At the r2SCAN meta-GGA level, MgZrO3 (R3c) shows a lattice thermal conductivity along a at 600 K by the Boltzmann equation in r2SCAN of 4.94 W/(m K), a lattice thermal conductivity along b at 600 K by the Boltzmann equation in r2SCAN of 4.94 W/(m K), a lattice thermal conductivity along c at 600 K by the Boltzmann equation in r2SCAN of 5.23 W/(m K), a free path beyond which half of the heat is carried at 600 K by the Boltzmann equation in r2SCAN of 20.5 nm, a mean lattice thermal conductivity with one isotope of each element at 600 K by the Boltzmann equation in r2SCAN of 5.06 W/(m K) and a share of the heat-carrying phonons' scattering that is by four-phonon collisions at 600 K by the Boltzmann equation in r2SCAN of 7.2 %.